First-principles data

## BiGeSe2I (space group R3m)
r2SCAN+D4 results
exfoliation energy normalised by in-plane area: 12.9 meV/Å^2

## MgI2 (space group P-3m1)
r2SCAN+rVV10 results
exfoliation energy normalised by in-plane area: 11.8 meV/Å^2
exfoliation energy per atom: 59 meV/atom
ionization potential of the 2D sheet: 6.74 eV